compound  space group  method  volume of the unit cell (hexagonal axes, Z = 3) [Å³]
ZrNbC2  R-3m  SevenNet-l3i5 (machine-learned potential)  146.6